Calculated properties

At the DFT (r2SCAN) level, LaSe<sub>2</sub>F (Imma, orthorhombic) shows a V<sub>zz</sub>(La) of 9.97 ×10²¹ V/m², a η<sub>Q</sub>(La) of 0.99, an unsigned quadrupole coupling constant (QCC) of La of 49.7 MHz, a highest nuclear quadrupole resonance frequency of lanthanum of 9.51 MHz, a V<sub>zz</sub>(F) of -2.96 ×10²¹ V/m² and a η<sub>Q</sub>(F) of 0.12. At the DFT (r2SCAN) level, K<sub>2</sub>Po(OH)<sub>6</sub> (R-3, rhombohedral) shows a V<sub>zz</sub>(O) of 9.78 ×10²¹ V/m², a η<sub>Q</sub>(O) of 0.79, an unsigned quadrupole coupling constant (QCC) of O of 6.05 MHz, a highest nuclear quadrupole resonance frequency of oxygen of 1.66 MHz, a V<sub>zz</sub>(H) of 3.48 ×10²¹ V/m² and a η<sub>Q</sub>(H) of 0.04. At the DFT (r2SCAN) level, Sc<sub>4</sub>PdAgGa<sub>2</sub> (R-3m, rhombohedral) shows a V<sub>zz</sub>(Pd) of 1.27 ×10²¹ V/m², a η<sub>Q</sub>(Pd) of 0.00, an unsigned quadrupole coupling constant (QCC) of Pd of 20.3 MHz, a highest nuclear quadrupole resonance frequency of palladium of 6.10 MHz, a V<sub>zz</sub>(Ag) of -0.89 ×10²¹ V/m² and a η<sub>Q</sub>(Ag) of 0.00. At the DFT (r2SCAN) level, Ba<sub>4</sub>GaO (Pmn2<sub>1</sub>, orthorhombic) shows a V<sub>zz</sub>(Ga) of -4.90 ×10²¹ V/m², a η<sub>Q</sub>(Ga) of 0.44, an unsigned quadrupole coupling constant (QCC) of Ga of 20.2 MHz, a highest nuclear quadrupole resonance frequency of gallium of 10.4 MHz, a V<sub>zz</sub>(O) of 2.03 ×10²¹ V/m² and a η<sub>Q</sub>(O) of 0.74. According to DFT (r2SCAN), Rb<sub>3</sub>H<sub>3</sub>P<sub>2</sub>O<sub>8</sub> (C2/m, monoclinic) has a V<sub>zz</sub>(P) of -3.10 ×10²¹ V/m² and a η<sub>Q</sub>(P) of 0.23. At the DFT (r2SCAN) level, Ni<sub>5</sub>InAs (P4/mmm, tetragonal) shows a V<sub>zz</sub>(In) of -1.96 ×10²¹ V/m², a η<sub>Q</sub>(In) of 0.00, an unsigned quadrupole coupling constant (QCC) of In of 36.7 MHz, a highest nuclear quadrupole resonance frequency of indium of 6.11 MHz, a V<sub>zz</sub>(As) of 3.75 ×10²¹ V/m² and a η<sub>Q</sub>(As) of 0.00. At the DFT (r2SCAN) level, LaScRuGe<sub>2</sub> (I-4m2, tetragonal) shows a V<sub>zz</sub>(Ge) of -10.8 ×10²¹ V/m², a η<sub>Q</sub>(Ge) of 0.69, an unsigned quadrupole coupling constant (QCC) of Ge of 51.0 MHz and a highest nuclear quadrupole resonance frequency of germanium of 8.16 MHz. According to r2SCAN+rVV10, C<sub>4</sub>H<sub>8</sub>ClCuOS (P2<sub>1</sub>/c, monoclinic) has a V<sub>zz</sub>(Cu) of -2.04 ×10²¹ V/m², a η<sub>Q</sub>(Cu) of 0.94, an unsigned quadrupole coupling constant (QCC) of Cu of 10.8 MHz, a highest nuclear quadrupole resonance frequency of copper of 6.17 MHz, a V<sub>zz</sub>(O) of -18.5 ×10²¹ V/m² and a η<sub>Q</sub>(O) of 0.93. According to r2SCAN+rVV10, CaNi (P6<sub>3</sub>/mmc, hexagonal) has a V<sub>zz</sub>(Ca) of -1.05 ×10²¹ V/m², a η<sub>Q</sub>(Ca) of 0.00, an unsigned quadrupole coupling constant (QCC) of Ca of 1.04 MHz and a highest nuclear quadrupole resonance frequency of calcium of 0.222 MHz. At the r2SCAN+rVV10 level, C<sub>12</sub>H<sub>12</sub>Br<sub>2</sub>CdN<sub>4</sub>O<sub>6</sub> (Fdd2, orthorhombic) shows a V<sub>zz</sub>(Cd) of 1.37 ×10²¹ V/m², a η<sub>Q</sub>(Cd) of 0.46, a V<sub>zz</sub>(Br) of -15.6 ×10²¹ V/m², a η<sub>Q</sub>(Br) of 0.18, an unsigned quadrupole coupling constant (QCC) of Br of 117 MHz and a highest nuclear quadrupole resonance frequency of bromine of 58.6 MHz. At the DFT (r2SCAN) level, Ba<sub>2</sub>AgO<sub>2</sub>F (R-3m, rhombohedral) shows a V<sub>zz</sub>(O) of 8.90 ×10²¹ V/m², a η<sub>Q</sub>(O) of 0.00, an unsigned quadrupole coupling constant (QCC) of O of 5.51 MHz, a highest nuclear quadrupole resonance frequency of oxygen of 1.65 MHz, a V<sub>zz</sub>(F) of -1.21 ×10²¹ V/m² and a η<sub>Q</sub>(F) of 0.00. At the r2SCAN+rVV10 level, NaSmTe<sub>2</sub> (R-3m, rhombohedral) shows a V<sub>zz</sub>(Na) of -0.02 ×10²¹ V/m², a η<sub>Q</sub>(Na) of 0.00, an unsigned quadrupole coupling constant (QCC) of Na of 0.049 MHz, a highest nuclear quadrupole resonance frequency of sodium of 0.025 MHz, a V<sub>zz</sub>(Te) of -0.26 ×10²¹ V/m² and a η<sub>Q</sub>(Te) of 0.00. At the r2SCAN+rVV10 level, CaAl2Te4 (P4/nbm) shows a V<sub>zz</sub>(Ca) of 0.76 ×10²¹ V/m², a η<sub>Q</sub>(Ca) of 0.00, an unsigned quadrupole coupling constant (QCC) of Ca of 0.753 MHz, a highest nuclear quadrupole resonance frequency of calcium of 0.161 MHz, a V<sub>zz</sub>(Te) of -22.6 ×10²¹ V/m² and a η<sub>Q</sub>(Te) of 0.53. According to DFT (r2SCAN), Sc<sub>2</sub>FeCo<sub>2</sub> (Immm, orthorhombic) has a V<sub>zz</sub>(Sc) of -2.61 ×10²¹ V/m², a η<sub>Q</sub>(Sc) of 0.42, an unsigned quadrupole coupling constant (QCC) of Sc of 13.9 MHz, a highest nuclear quadrupole resonance frequency of scandium of 2.92 MHz, a V<sub>zz</sub>(Fe) of 6.90 ×10²¹ V/m² and a η<sub>Q</sub>(Fe) of 0.56. At the DFT (r2SCAN) level, CaBiO(PO<sub>4</sub>) (P-1, triclinic) shows a V<sub>zz</sub>(Ca) of -1.73 ×10²¹ V/m², a η<sub>Q</sub>(Ca) of 0.58, an unsigned quadrupole coupling constant (QCC) of Ca of 1.70 MHz, a highest nuclear quadrupole resonance frequency of calcium of 0.352 MHz, a V<sub>zz</sub>(Bi) of -79.6 ×10²¹ V/m² and a η<sub>Q</sub>(Bi) of 0.36. At the DFT (r2SCAN) level, YPaV<sub>2</sub>O<sub>8</sub> (I-4m2, tetragonal) shows a V<sub>zz</sub>(Y) of 2.15 ×10²¹ V/m² and a η<sub>Q</sub>(Y) of 0.00. At the DFT (r2SCAN) level, Mg<sub>2</sub>Ir<sub>5</sub>InB<sub>2</sub> (P4/mbm, tetragonal) shows a V<sub>zz</sub>(Mg) of -0.23 ×10²¹ V/m², a η<sub>Q</sub>(Mg) of 0.74, an unsigned quadrupole coupling constant (QCC) of Mg of 1.13 MHz, a highest nuclear quadrupole resonance frequency of magnesium of 0.312 MHz, a V<sub>zz</sub>(In) of 6.31 ×10²¹ V/m² and a η<sub>Q</sub>(In) of 0.00. According to r2SCAN+U, Ba2CuZnMn2F14 (C2/c) has a V<sub>zz</sub>(Ba) of 4.00 ×10²¹ V/m², a η<sub>Q</sub>(Ba) of 0.31, an unsigned quadrupole coupling constant (QCC) of Ba of 22.8 MHz, a highest nuclear quadrupole resonance frequency of barium of 11.6 MHz, a V<sub>zz</sub>(Cu) of -22.1 ×10²¹ V/m² and a η<sub>Q</sub>(Cu) of 0.28. According to DFT (r2SCAN), Ti<sub>3</sub>NbZn<sub>2</sub> (P4/mmm, tetragonal) has a V<sub>zz</sub>(Nb) of 5.27 ×10²¹ V/m², a η<sub>Q</sub>(Nb) of 0.00, an unsigned quadrupole coupling constant (QCC) of Nb of 40.8 MHz, a highest nuclear quadrupole resonance frequency of niobium of 6.80 MHz, a V<sub>zz</sub>(Zn) of -1.41 ×10²¹ V/m² and a η<sub>Q</sub>(Zn) of 0.00. At the DFT (r2SCAN) level, TiRhP (Pnma, orthorhombic) shows a V<sub>zz</sub>(Ti) of -2.04 ×10²¹ V/m², a η<sub>Q</sub>(Ti) of 0.17, an unsigned quadrupole coupling constant (QCC) of Ti of 12.2 MHz, a highest nuclear quadrupole resonance frequency of titanium of 2.60 MHz, a V<sub>zz</sub>(Rh) of -0.79 ×10²¹ V/m² and a η<sub>Q</sub>(Rh) of 0.60. At the DFT (r2SCAN) level, Na<sub>3</sub>Pa<sub>2</sub>NbN<sub>6</sub> (C2/m, monoclinic) shows a V<sub>zz</sub>(Pa) of 66.0 ×10²¹ V/m², a η<sub>Q</sub>(Pa) of 0.02, a V<sub>zz</sub>(Nb) of 7.01 ×10²¹ V/m², a η<sub>Q</sub>(Nb) of 0.00, an unsigned quadrupole coupling constant (QCC) of Nb of 54.2 MHz and a highest nuclear quadrupole resonance frequency of niobium of 9.04 MHz. According to r2SCAN+rVV10, RhIrBi<sub>6</sub> (P-1, triclinic) has a V<sub>zz</sub>(Rh) of -3.95 ×10²¹ V/m². At the DFT (r2SCAN) level, Mg<sub>2</sub>Pd<sub>9</sub>Sb (P4/mmm, tetragonal) shows a V<sub>zz</sub>(Mg) of 0.13 ×10²¹ V/m², a η<sub>Q</sub>(Mg) of 0.00, an unsigned quadrupole coupling constant (QCC) of Mg of 0.635 MHz, a highest nuclear quadrupole resonance frequency of magnesium of 0.191 MHz, a V<sub>zz</sub>(Sb) of 0.84 ×10²¹ V/m² and a η<sub>Q</sub>(Sb) of 0.00. At the r2SCAN+rVV10 level, C<sub>14</sub>H<sub>12</sub>F<sub>2</sub>O<sub>8</sub>Zn (C2/c, monoclinic) shows a V<sub>zz</sub>(Zn) of 5.05 ×10²¹ V/m², a η<sub>Q</sub>(Zn) of 0.87, an unsigned quadrupole coupling constant (QCC) of Zn of 14.9 MHz, a highest nuclear quadrupole resonance frequency of zinc of 4.03 MHz, a V<sub>zz</sub>(F) of 27.5 ×10²¹ V/m² and a η<sub>Q</sub>(F) of 0.13. At the DFT (r2SCAN) level, MnNiIr<sub>6</sub> (P4/mmm, tetragonal) shows a V<sub>zz</sub>(Mn) of -0.10 ×10²¹ V/m², a η<sub>Q</sub>(Mn) of 0.00, an unsigned quadrupole coupling constant (QCC) of Mn of 0.795 MHz, a highest nuclear quadrupole resonance frequency of manganese of 0.238 MHz, a V<sub>zz</sub>(Ni) of 0.33 ×10²¹ V/m² and a η<sub>Q</sub>(Ni) of 0.00. At the r2SCAN+rVV10 level, La<sub>4</sub>Bi<sub>2</sub>O (I4/mmm, tetragonal) shows a V<sub>zz</sub>(Bi) of -5.51 ×10²¹ V/m², a η<sub>Q</sub>(Bi) of 0.00, an unsigned quadrupole coupling constant (QCC) of Bi of 56.2 MHz, a highest nuclear quadrupole resonance frequency of bismuth of 9.37 MHz, a V<sub>zz</sub>(O) of 6.16 ×10²¹ V/m² and a η<sub>Q</sub>(O) of 0.00. According to DFT (r2SCAN), La6CoIrAu2 (P21/c) has a V<sub>zz</sub>(Co) of 4.61 ×10²¹ V/m², a η<sub>Q</sub>(Co) of 0.99, an unsigned quadrupole coupling constant (QCC) of Co of 46.8 MHz and a highest nuclear quadrupole resonance frequency of cobalt of 8.96 MHz. According to r2SCAN+rVV10, C<sub>5</sub>H<sub>12</sub>BrNO (P2<sub>1</sub>/m, monoclinic) has a V<sub>zz</sub>(O) of -19.2 ×10²¹ V/m², a η<sub>Q</sub>(O) of 0.83, an unsigned quadrupole coupling constant (QCC) of O of 11.9 MHz, a highest nuclear quadrupole resonance frequency of oxygen of 3.23 MHz, a V<sub>zz</sub>(N) of -2.65 ×10²¹ V/m² and a η<sub>Q</sub>(N) of 0.00. According to r2SCAN+U, BaCuRuO<sub>5</sub> (C2/c, monoclinic) has a V<sub>zz</sub>(Ba) of 13.2 ×10²¹ V/m², a η<sub>Q</sub>(Ba) of 0.18, an unsigned quadrupole coupling constant (QCC) of Ba of 75.5 MHz, a highest nuclear quadrupole resonance frequency of barium of 37.9 MHz, a V<sub>zz</sub>(Cu) of -15.1 ×10²¹ V/m² and a η<sub>Q</sub>(Cu) of 0.08. According to DFT (r2SCAN), cubic Laves phase SmRu<sub>2</sub> has a V<sub>zz</sub>(Sm) of 0.00 ×10²¹ V/m², a V<sub>zz</sub>(Ru) of -2.92 ×10²¹ V/m², a η<sub>Q</sub>(Ru) of 0.00, an unsigned quadrupole coupling constant (QCC) of Ru of 32.5 MHz and a highest nuclear quadrupole resonance frequency of ruthenium of 9.75 MHz. According to DFT (r2SCAN), Ba3NiSn4 (Pmmn) has a V<sub>zz</sub>(Ni) of 2.57 ×10²¹ V/m², a η<sub>Q</sub>(Ni) of 0.78, an unsigned quadrupole coupling constant (QCC) of Ni of 10.1 MHz and a highest nuclear quadrupole resonance frequency of nickel of 5.53 MHz. At the r2SCAN+rVV10 level, SrLaCuTe<sub>2</sub>Se (Cmcm, orthorhombic) shows a V<sub>zz</sub>(Sr) of -2.27 ×10²¹ V/m², a η<sub>Q</sub>(Sr) of 0.80, an unsigned quadrupole coupling constant (QCC) of Sr of 16.7 MHz, a highest nuclear quadrupole resonance frequency of strontium of 2.64 MHz, a V<sub>zz</sub>(La) of -3.23 ×10²¹ V/m² and a η<sub>Q</sub>(La) of 0.06.